According to r2SCAN+U, Sr₁₃Mn₈O₃₀ (P-1, #2) has a mean Bader charge (Sr) of 1.62 e, a mean Bader charge (Mn) of 1.96 e and a mean Bader charge (O) of -1.22 e.

According to r²SCAN, ScGeSi (Cmcm, #63) has a mean Bader charge (Sc) of 1.50 e, a mean Bader charge (Ge) of -0.55 e and a mean Bader charge (Si) of -0.95 e.

At the r²SCAN level, Ti₃CSe (Cmcm, #63) shows a mean Bader charge (Ti) of 1.26 e, a mean Bader charge (C) of -2.17 e and a mean Bader charge (Se) of -1.60 e.

At the r²SCAN level, Cs₃KZn₂H₈ (P-3m1, #164) shows a mean Bader charge (Cs) of 0.81 e, a mean Bader charge (K) of 0.79 e, a mean Bader charge (Zn) of 0.63 e and a mean Bader charge (H) of -0.56 e.

According to r²SCAN, FeAl₂ (Fd-3m, #227) has a mean Bader charge (Fe) of -2.76 e and a mean Bader charge (Al) of 1.38 e.

At the r²SCAN level, Sr₃MgCu₃ (Cmcm, #63) shows a mean Bader charge (Sr) of 1.21 e, a mean Bader charge (Mg) of 0.64 e and a mean Bader charge (Cu) of -1.42 e.

According to r²SCAN, Ti₅Nb₂Mo₅ (C2/m, #12) has a mean Bader charge (Ti) of 1.03 e, a mean Bader charge (Nb) of 0.15 e and a mean Bader charge (Mo) of -1.09 e.

According to r²SCAN, La₂AgSn₂ (P4/mbm, #127) has a mean Bader charge (La) of 1.34 e, a mean Bader charge (Ag) of -0.63 e and a mean Bader charge (Sn) of -1.03 e.

At the r2SCAN+rVV10 level, NaTlCuI3 (P21/m) shows a mean Bader charge (Na) of 0.86 e, a mean Bader charge (Tl) of 0.60 e, a mean Bader charge (Cu) of 0.36 e and a mean Bader charge (I) of -0.61 e.

At the r2SCAN+rVV10 level, C₂₀H₄₀CuN₆O₆ (P-1, #2) shows a mean Bader charge (N) of -0.44 e, a mean Bader charge (H) of 0.06 e, a mean Bader charge (Cu) of 1.06 e, a mean Bader charge (C) of 0.13 e and a mean Bader charge (O) of -0.59 e.

At the r2SCAN+U level, chromium jarosite (KCr₃(SO₄)₂(OH)₆) shows a mean Bader charge (K) of 0.88 e, a mean Bader charge (Cr) of 1.96 e, a mean Bader charge (H) of 0.62 e, a mean Bader charge (S) of 4.09 e and a mean Bader charge (O) of -1.33 e.

According to r²SCAN, Co₄RuGa₅ (P4/mmm, #123) has a mean Bader charge (Co) of -0.31 e, a mean Bader charge (Ru) of -0.62 e and a mean Bader charge (Ga) of 0.37 e.

According to r²SCAN, Dy₆Mn₂₃ (Fm-3m, #225) has a mean Bader charge (Dy) of 1.24 e and a mean Bader charge (Mn) of -0.32 e.

According to r²SCAN, Cu₆ZrWS₈ (F-43m, #216) has a mean Bader charge (Cu) of 0.49 e, a mean Bader charge (Zr) of 1.87 e, a mean Bader charge (W) of 1.54 e and a mean Bader charge (S) of -0.79 e.

At the r2SCAN+rVV10 level, C₁₂H₁₇NO₅S (P-1, #2) shows a mean Bader charge (C) of 0.21 e, a mean Bader charge (H) of 0.14 e, a mean Bader charge (O) of -1.28 e, a mean Bader charge (N) of -1.14 e and a mean Bader charge (S) of 2.63 e.

According to r²SCAN, Ca₂Pt₂Al₃ (C2/m, #12) has a mean Bader charge (Ca) of 1.38 e, a mean Bader charge (Pt) of -3.39 e and a mean Bader charge (Al) of 1.34 e.

At the r²SCAN level, HfPd₆Te (P4/mmm, #123) shows a mean Bader charge (Hf) of 1.87 e, a mean Bader charge (Pd) of -0.34 e and a mean Bader charge (Te) of 0.17 e.

According to r²SCAN, BaBiBS₄ (P2₁/m, #11) has a mean Bader charge (Ba) of 1.52 e, a mean Bader charge (Bi) of 1.42 e, a mean Bader charge (B) of 1.62 e and a mean Bader charge (S) of -1.14 e.

At the r²SCAN level, La₃Pd₂Zn₂Si₄ (Immm, #71) shows a mean Bader charge (La) of 1.57 e, a mean Bader charge (Pd) of -1.11 e, a mean Bader charge (Zn) of -0.01 e and a mean Bader charge (Si) of -0.62 e.

According to r²SCAN, Hf3Ga4 (Cmcm) has a mean Bader charge (Hf) of 1.34 e and a mean Bader charge (Ga) of -1.01 e.

According to r²SCAN, Ti₂Nb₂In (C2/m, #12) has a mean Bader charge (Ti) of 0.81 e, a mean Bader charge (Nb) of -0.30 e and a mean Bader charge (In) of -1.02 e.

According to r²SCAN, Ta6PdAu (Pm-3) has a mean Bader charge (Ta) of 0.56 e, a mean Bader charge (Pd) of -1.53 e and a mean Bader charge (Au) of -1.85 e.

According to r²SCAN, CaNi₂In₅ (Immm, #71) has a mean Bader charge (Ca) of 1.43 e, a mean Bader charge (Ni) of -0.66 e and a mean Bader charge (In) of -0.02 e.

According to r²SCAN, CrFeIr (P-6m2, #187) has a mean Bader charge (Cr) of 0.78 e, a mean Bader charge (Fe) of 0.35 e and a mean Bader charge (Ir) of -1.13 e.